1. La2Pm3PuN6 [C2/m]: r²SCAN cell volume per atom 17.0 Å³ per atom
2. Ag2HgGeSeS3 [Cm], Ni_Ag: r2SCAN, against HSE06's band edges depth of the donor charge transition level from the CBM 0.24 eV, depth of the deepest CTL from the closest band edge 0.24 eV, peak emission energy E_em of the defect 0.61 eV, classical carrier capture barrier ΔE_b 0.48 eV
3. K2NdP2S7 [P21/c], (10-3) surface, ending in KS (out of K4S8) over half a plane of S, PS, Nd, P, half a plane of S, K3S7 (out of K4S8) and 2 S, from the bulk band edges: r2SCAN+rVV10 (remark: 4f levels left out) surface ionization potential 5.50 eV
4. Ca2BiO2(AsO4) [Cmc2_1], V_As: DD-RSH-CAM (remark: further charges may be stable) (−/3−) defect level above the top of the valence band 3.20 eV, (−/3−) defect level below the bottom of the conduction band 2.61 eV, (3−/5−) defect level above the top of the valence band 3.51 eV, (3−/5−) defect level below the bottom of the conduction band 2.30 eV
5. CuAl8 [I4/mmm]: r2SCAN+rVV10 density of states within about 0.2 eV of the Fermi energy 0.305 states/eV per atom
6. Sc4GaC2Sb [P-6m2]: r²SCAN ε″ (interband, 0.5 eV) 7.6, ε″ (interband, 0.75 eV) 22, ε″ (interband, 1 eV) 22, ε″ (interband, 1.25 eV) 22, ε″ (interband, 1.5 eV) 17, ε″ (interband, 2 eV) 14
7. antimony trisulfide, 2D slab: GGA-PBEsol computed bandgap energy 1.12 eV
8. ordered Sc2Mg0.5Zn0.5 [P4/mmm]: r²SCAN largest sphere-integrated spin magnetisation 0.43 Bohr magnetons
9. YLu2F3Br6 [C2/m], +0.5% [001] uniaxial strain: r2SCAN+D3(BJ) total energy per atom referenced to zero strain 0.080 meV per atom, longitudinal stress in uniaxial tension (+) or compression (−) 0.186 GPa
10. C8H6BrNS2 [P2_1]: r2SCAN+rVV10 energy offset between the first and second valence bands 0.01 eV
11. IrSi4P4 [P1]: r²SCAN plasma frequency 3.03 eV, rms electron group velocity at E_F 3.96 ×10⁵ m/s, bulk resistivity × electron mean free path 23.5 ×10⁻¹⁶ Ω m², ħω_p,min 2.22 eV, ω_p,max 3.77 eV, product of bulk resistivity and mean free path (ρ_0λ) along the optimal axis 17.7 ×10⁻¹⁶ Ω m²
12. Y4GaSe3 [I4/mmm], spin-orbit: if heavy: r²SCAN 300 K resistivity of 8-nm-wide square nanowires from r2SCAN, corrected for spin-orbit interaction where applicable 61.4 micro-ohm cm
13. Na6ScNb3Si6O24 [P1]: r²SCAN total magnetic moment per atom 0.00 μB/atom
14. Mg2Mo3O8 [P63mc]: r2SCAN+U theoretical density 5.19 g/cm³
15. Ir4PdGa5 [P4/mmm]: r²SCAN R(450 nm) 41 %, R(550 nm) 48 %, R(633 nm) 53 %, R(650 nm) 54 %
16. Y3RuSn3 [C2/m]: r²SCAN G 36.4 GPa, modulus of elasticity 94.9 GPa, Poisson coefficient 0.30, theoretical density 6.84 g/cm³, bulk modulus B 81.1 GPa, elastic anisotropy (universal index) 0.44
17. barium calcium tungstate [R-3]: r²SCAN electric field gradient (EFG) V_zz at barium nuclei 1.64 ×10²¹ V/m², Ba-site field-gradient asymmetry parameter 0.00, Ba quadrupolar coupling constant C_Q (absolute value) 9.38 MHz, max. NQR freq. (Ba) 4.69 MHz, electric field gradient (EFG) V_zz at calcium nuclei 0.31 ×10²¹ V/m², Ca-site field-gradient asymmetry parameter 0.00
18. NaSr2InI6 [R3]: r2SCAN+rVV10 computed minimum direct band gap with spin-orbit coupling 3.33 eV
19. Hf3Ni2Pt2As4 [Pm]: r²SCAN Ni–As nearest-neighbor distance 2.34 Å, Pt–As nearest-neighbor distance 2.47 Å, Hf–As nearest-neighbor distance 2.61 Å, Hf–Ni nearest-neighbor distance 2.74 Å
20. Ag7Au3In2 [Cmmm]: r²SCAN cell volume per atom 19.7 Å³ per atom
21. Cu2AuAl [I-4m2]: r²SCAN (remark: metallic, and in good metals electrons carry most of the heat) Pugh's ratio B/G 3.75, longitudinal wave velocity 4.43 km s⁻¹, transverse wave speed c_T 1.96 km s⁻¹, Debye-averaged speed of sound 2.22 km s⁻¹, Debye temperature θ_D 276 K, κ_L,min 0.82 W/mK
22. C8H8N4S [P-1]: r2SCAN+rVV10 formation energy from the elements 0.03 eV/atom
23. HfNi4Ga [Cmmm]: HSEsol computed bandgap energy 0.00 eV
24. VIr2Pd [Amm2]: r²SCAN formation energy from the elements -0.38 eV/atom
25. Sr6YAl(BO3)6 [R-3], Zr_Y: r2SCAN with HSE06 band edges ZPL position for hole capture by a center of charge 0 5.29 eV, lattice reorganization energy λ (h⁺ capture, initial q = 0) 1.30 eV, mean energy of the phonons coupled to hole capture by a centre of charge 0 84 meV, lower bound to the Huang-Rhys S factor for hole capture at a centre in charge state 0 15.5, classical activation energy for non-radiative capture of a hole by the defect with charge 0 3.05 eV, emission maximum assuming radiative hole capture by a center of charge 0 3.99 eV
26. Fe7Al3 [R-3m]: r2SCAN+rVV10, with independent particles imaginary refractive index k of the film at 365 nm 2.67, thin-film refractive index (n) at λ = 365 nm 2.17
27. Tl2SmTbS4 [P2/m]: r2SCAN+rVV10 shifted to the HSE06 gap (remark: 4f levels left out) computed blueshift of the absorption onset from the bandgap 0.96 eV, threshold energy for direct absorption of 10 per micrometer 3.75 eV, α at 589 nm (direct transitions only) 0.00 per μm, limiting efficiency of a 0.5-micrometre-thick solar cell based on the direct absorption spectrum 2.5 %
28. Fr4Sb2S5 [Cm]: r2SCAN+rVV10 energy above the ground-state hull 23 meV per atom, theoretical density 4.84 g/cm³, DFT+SOC formation energy -1.007 eV/atom
29. ordered Ti3Al0.5Ga0.5N [Amm2], at the lattice parameters of Zr6AlGaN2: LDA density of states within about 0.2 eV of the Fermi energy 0.814 states/eV per atom
30. BaUNpS6 [P-31c]: r2SCAN+rVV10 formation energy from the elements -1.71 eV/atom
31. RhPb on ZnSe(001): r²SCAN interfacial energy γ 0.67 J m⁻²
32. K3Ac2BiSe6 [C2/m]: r2SCAN+rVV10 electric field gradient (EFG) V_zz at bismuth nuclei -5.28 ×10²¹ V/m², Bi-site field-gradient asymmetry parameter 0.12, Bi quadrupolar coupling constant C_Q (absolute value) 53.8 MHz, max. NQR freq. (Bi) 8.96 MHz, electric field gradient (EFG) V_zz at actinium nuclei 10.4 ×10²¹ V/m², Ac-site field-gradient asymmetry parameter 0.04